First-principles data

ordered MnSi0.5Ge0.5 in P2_1, No. 4, +0.8% biaxial strain in the (001) plane; PBEsol+DMFT; largest lasting moment of a d shell in the paramagnet: 0.893 μB; largest instantaneous moment of a d shell: 2.086 μB; mass enhancement of the quasiparticles: 2.080
Bi3CaFe3O12Ti in R3, No. 146, on the lattice of SrBi3Fe3TiO12; PBEsol+DMFT; largest lasting moment of a d shell in the paramagnet: 4.699 μB; largest instantaneous moment of a d shell: 4.727 μB
bismuth manganese fluoride (BiMn2F9) in P-3m1, No. 164; PBEsol+DMFT; largest lasting moment of a d shell in the paramagnet: 3.913 μB; largest instantaneous moment of a d shell: 3.960 μB
Mn-Pd compound MnPd2 in C2/m, No. 12; PBEsol+DMFT; largest lasting moment of a d shell in the paramagnet: 4.084 μB; largest instantaneous moment of a d shell: 4.162 μB
Mg-Ti-Fe compound MgTiFe4 in F-43m, No. 216, -0.5% uniaxial strain along [111]; PBEsol+DMFT; largest lasting moment of a d shell in the paramagnet: 0.887 μB; largest instantaneous moment of a d shell: 1.954 μB; mass enhancement of the quasiparticles: 2.209
CrFCl2 in Immm; PBEsol+DMFT; largest lasting moment of a d shell in the paramagnet: 3.007 μB; largest instantaneous moment of a d shell: 3.144 μB
magnesium manganese oxide (Mg2Mn3O8) in P6_3mc, No. 186; PBEsol+DMFT; largest lasting moment of a d shell in the paramagnet: 2.946 μB; largest instantaneous moment of a d shell: 3.144 μB
manganese cobalt gallium silicide (Mn4Co2GaSi) in P-4m2, No. 115, +2.4% biaxial strain in the (001) plane; PBEsol+DMFT; largest lasting moment of a d shell in the paramagnet: 2.730 μB; largest instantaneous moment of a d shell: 3.080 μB
Fe-In-Sn compound Fe6InSn in P4/mmm, No. 123; PBEsol+DMFT; largest lasting moment of a d shell in the paramagnet: 2.429 μB; largest instantaneous moment of a d shell: 2.673 μB
Mg-Ni compound MgNi in P4/mmm, No. 123; PBEsol+DMFT; largest lasting moment of a d shell in the paramagnet: 0.055 μB; largest instantaneous moment of a d shell: 0.859 μB; mass enhancement of the quasiparticles: 1.245
magnesium titanium tantalum oxide (MgTi2TaO6) in R3, No. 146; PBEsol+DMFT; largest lasting moment of a d shell in the paramagnet: 0.691 μB; largest instantaneous moment of a d shell: 1.490 μB; mass enhancement of the quasiparticles: 1.675
strontium chromium niobium oxide (Sr2CrNbO6) in C2/m, No. 12, at 6 GPa; PBEsol+DMFT (remark: not the ground state); largest lasting moment of a d shell in the paramagnet: 2.859 μB; largest instantaneous moment of a d shell: 3.024 μB
Y-Pd-Mg compound Y3PdMg2 in P4/mmm, No. 123; PBEsol+DMFT; largest lasting moment of a d shell in the paramagnet: 0.005 μB; largest instantaneous moment of a d shell: 0.748 μB; mass enhancement of the quasiparticles: 1.001
Ni-Au compound Ni5Au3 in Cmmm, No. 65; PBEsol+DMFT; largest lasting moment of a d shell in the paramagnet: 0.446 μB; largest instantaneous moment of a d shell: 1.030 μB; mass enhancement of the quasiparticles: 2.930
Co-Cu-Al compound Co2Cu5Al in R-3m, No. 166, -0.75% uniaxial strain along [0001]; PBEsol+DMFT; largest lasting moment of a d shell in the paramagnet: 0.945 μB; largest instantaneous moment of a d shell: 1.635 μB; mass enhancement of the quasiparticles: 2.523
Nb2Si3C5 in P3m1; PBEsol+DMFT; largest lasting moment of a d shell in the paramagnet: 0.117 μB; largest instantaneous moment of a d shell: 1.629 μB; mass enhancement of the quasiparticles: 1.065